Computed values

With mBEEF, we obtain for cubic CH4 [I-43m, no. 217] (at 1 GPa) a me* of 0.64 m_e.